Compound  Symmetry  Case  Theory  Remark  Result
KErO2  R-3m  Co on Er's site  r2SCAN with HSE06 band edges  further charges may be stable  unpaired electron count excluding 4f shells at charge +3 3; unpaired electron count excluding 4f shells at charge +2 2; unpaired electron count excluding 4f shells at charge 0 4; unpaired electron count excluding 4f shells at charge -1 3; unpaired electron count excluding 4f shells at charge -2 2
NaErO2 (sodium erbium oxide)  C2/c, No. 15  Zr_Er defect, 4e (0, 0.31, 0.25)  r2SCAN with HSE06 band edges  further charges may be stable  unpaired electron count excluding 4f shells at charge +1 0.00; unpaired electron count excluding 4f shells at charge 0 1
ceria (CeO2)  Fm-3m, No. 225  Tm_Ce defect  r2SCAN with HSE06 band edges  further charges may be stable  unpaired electron count excluding 4f shells at charge +2 1; unpaired electron count excluding 4f shells at charge +1 0.00; unpaired electron count excluding 4f shells at charge -1 0.00
Cs3Pr2PmS6 (cesium praseodymium promethium sulfide)  C2/m, No. 12  Zr_Pr defect  r2SCAN+rVV10 with HSE06 band edges  further charges may be stable  unpaired electron count excluding 4f shells at charge +1 0.00; unpaired electron count excluding 4f shells at charge 0 1
Sr2TbAlSe5  Cmc21  Er on Tb's site  r2SCAN+rVV10 with HSE06 band edges  -  unpaired electron count excluding 4f shells at charge +1 1; unpaired electron count excluding 4f shells at charge 0 0.00
BaPdTeO6  P312  Ho on Pd's site  r2SCAN with HSE06 band edges  further charges may be stable  unpaired electron count excluding 4f shells at charge 0 1; unpaired electron count excluding 4f shells at charge -1 0.00
CsSm(CO3)2  C2/c  Tm on Sm's site  r2SCAN with HSE06 band edges  -  unpaired electron count excluding 4f shells at charge +1 1; unpaired electron count excluding 4f shells at charge 0 0.00
BaTe  P63/mmc  Sm on Ba's site  r2SCAN+rVV10 with HSE06 band edges  further charges may be stable  unpaired electron count excluding 4f shells at charge +1 0.00; unpaired electron count excluding 4f shells at charge 0 1
Ca4Ta2O9 (calcium tantalum oxide)  P21/c, No. 14  Tm_Ca defect, Wyckoff position 2d (0.5, 0, 0.5)  r2SCAN with HSE06 band edges  further charges may be stable  unpaired electron count excluding 4f shells at charge +1 0.00; unpaired electron count excluding 4f shells at charge 0 1
Cu2AlBS4  I-4, No. 82  Gd_Cu defect, Wyckoff 2c, x = 0, y = 0.5, z = 0.25  r2SCAN with HSE06 band edges  -  unpaired electron count excluding 4f shells at charge +2 0.00; unpaired electron count excluding 4f shells at charge +1 1; unpaired electron count excluding 4f shells at charge -1 1